DFT results

## NiTaO4 in No. 109
harmonic phonons (r²SCAN, with PBEsol+U's Born charges) results
S_vib(298 K, r2SCAN): 108.6 J/(mol K)
harmonic heat capacity CV at 298 K (r2SCAN): 112.2 J/(mol K)
frequency of the top phonon branch at Γ at the r2SCAN level, ignoring LO-TO splitting: 847 cm⁻¹
largest imaginary phonon frequency (r2SCAN, given as negative, 0 if none): 0 cm⁻¹
r2SCAN frequency of the lowest optical mode at Γ (negative values denote imaginary frequencies): 109 cm⁻¹
mean phonon wavenumber at the r²SCAN level: 374 cm⁻¹

## brenkite (Ca2(CO3)F2)
r²SCAN, harmonic results
S_vib(298 K, r2SCAN): 162.4 J/(mol K)
frequency of the top phonon branch at Γ at the r2SCAN level, ignoring LO-TO splitting: 1534 cm⁻¹
largest imaginary phonon frequency (r2SCAN, given as negative, 0 if none): 0 cm⁻¹
r2SCAN frequency of the lowest optical mode at Γ (negative values denote imaginary frequencies): 45 cm⁻¹
mean phonon wavenumber at the r²SCAN level: 435 cm⁻¹
r2SCAN ZPE: 81.0 meV/atom

## MnB4 in No. 58
r²SCAN, harmonic results
S_vib(298 K, r2SCAN): 41.5 J/(mol K)
frequency of the top phonon branch at Γ at the r2SCAN level, ignoring LO-TO splitting: 971 cm⁻¹
largest imaginary phonon frequency (r2SCAN, given as negative, 0 if none): 0 cm⁻¹
r2SCAN frequency of the lowest optical mode at Γ (negative values denote imaginary frequencies): 278 cm⁻¹
mean phonon wavenumber at the r²SCAN level: 579 cm⁻¹
r2SCAN ZPE: 107.7 meV/atom

## RbPaO3 in Pm-3m
r²SCAN, harmonic results
S_vib(298 K, r2SCAN): 141.0 J/(mol K)
frequency of the top phonon branch at Γ at the r2SCAN level, ignoring LO-TO splitting: 401 cm⁻¹
largest imaginary phonon frequency (r2SCAN, given as negative, 0 if none): 0 cm⁻¹
r2SCAN-calculated frequency ω of the softest q = 0 optical phonon (imaginary values given as negative): 107 cm⁻¹
mean phonon wavenumber at the r²SCAN level: 238 cm⁻¹
r2SCAN ZPE: 44.2 meV/atom